crystal; symmetry; functional; remark; result
orthorhombic SrZnInAl2; Imm2; r2SCAN; -; "conventional cell volume 225.6 Å³; number of formula units Z 2"
Ag4TeSe; P4mm; MACE-MPA-0 (machine-learned potential); -; cell volume V (6 atoms) 167.4 Å³
cubic Ir2Sb; Fm-3m; MACE-MPA-0 (machine-learned potential); -; unit cell volume (Z = 4) 220.0 Å³
Na2Pd2Ag; Immm; r2SCAN; -; "volume of the conventional unit cell 208.6 Å³; number of atoms in the cell 10; volume per atom 20.86 Å³"
cubic V3AlN; Pm-3m; r2SCAN; -; "volume of the conventional unit cell 61.75 Å³; number of formula units Z 1; volume per atom 12.35 Å³"
V2O5; P21/c; r2SCAN+U; -; cell volume (28 atoms) 375.5 Å³
BaCaPb; P4/nmm; SCAN; -; "unit cell volume 238.0 Å³; number of atoms in the cell 6; volume per atom 39.66 Å³"
rhombohedral FeF3; R-3c; SevenNet-0 (machine-learned potential); not the ground state; "unit cell volume (hexagonal axes) 338.6 Å³; number of formula units Z 6"
rhombohedral Zn2STe; R3m; Stillinger-Weber (force field); -; "cell volume (hexagonal axes) 291.3 Å³; number of formula units Z 3; volume per atom 24.28 Å³"
tetragonal Co5PtNi2; I4/mmm; EAM (force field); -; unit-cell volume (16 atoms) 181.5 Å³
bcc Fe; Im-3m; PBE; -; "conventional cell volume 22.82 Å³; number of atoms in the cell 2; volume per atom 11.41 Å³"
orthorhombic K2MgBrClI2; Immm; PBE0-1/3; -; "unit cell volume 476.9 Å³; number of formula units Z 2; volume per atom 34.06 Å³"
rhombohedral Sc5CuSe6S2; R3m; PBEsol; -; "unit cell volume (hexagonal axes) 955.3 Å³; number of formula units Z 3"
tetragonal Cs3Sn2I2Cl5; I4/mmm; r2SCAN+rVV10; -; "unit cell volume 907.7 Å³; number of formula units Z 2; volume per atom 37.82 Å³"
Ti2As; P4/nmm; PBEsol; -; "unit cell volume 92.70 Å³; number of formula units Z 2"
orthorhombic Al3PAs2; Immm; HSE06; -; "unit cell volume (12 atoms) 208.3 Å³; volume per atom 17.36 Å³"
triclinic La4InGa3O12; P-1; PBEsol; -; "conventional cell volume 247.0 Å³; number of formula units Z 1; volume per atom 12.35 Å³"
rhombohedral Cu2PBr; R3m; PBE; -; unit cell volume (hexagonal axes, Z = 3) 242.2 Å³
orthorhombic Ba3CdO4; Amm2; WC; -; "conventional cell volume 317.9 Å³; number of formula units Z 2"
trigonal Ga3P2As; P3m1; PBEsol; -; "unit cell volume 125.5 Å³; number of formula units Z 1"
rhombohedral Sb2Te3; R-3m; PBE+D3(BJ); -; "unit-cell volume (hexagonal axes, Z = 3) 472.1 Å³; volume per atom 31.47 Å³"
InN; F-43m; PBEsol; -; "volume of the unit cell 123.4 Å³; number of atoms in the cell 8"
rhombohedral PbCdSeTe; R3m; PET-OMat-S (machine-learned potential); -; "volume of the unit cell (hexagonal axes) 351.8 Å³; number of atoms in the cell 12"
Sc2ZnSnO6; R3; MACE-MPA-0 (machine-learned potential); -; "cell volume (hexagonal axes) 360.4 Å³; number of formula units Z 3"
monoclinic Mg17GaAl11; Cm; r2SCAN; -; volume of the conventional unit cell (58 atoms) 1141 Å³
LuAgO; P4/nmm; r2SCAN; -; "volume of the conventional unit cell 104.2 Å³; number of atoms in the cell 6"
rhombohedral LiIrSSe; R3m; PBEsol; -; volume of the conventional unit cell (hexagonal axes, 12 atoms) 249.1 Å³
monoclinic V2NbC2; C2/c; r2SCAN; -; unit cell volume (Z = 4) 224.0 Å³
orthorhombic InAl2Sb3; Imm2; MACE-MPA-0+D3(BJ) (machine-learned potential); -; unit cell volume (Z = 2) 367.5 Å³
trigonal InGa2N3; P3m1; PET-OMAD-S (machine-learned potential); -; "volume of the conventional unit cell 76.36 Å³; number of atoms in the cell 6"
rhombohedral PdHf8Ge3AsTe8; R-3m; r2SCAN; -; "volume of the unit cell (hexagonal axes) 1569 Å³; number of atoms in the cell 63"
monoclinic YbFe2O4; C2/m; PET-OMat-S (machine-learned potential); -; "volume of the unit cell 177.9 Å³; number of formula units Z 2; volume per atom 12.71 Å³"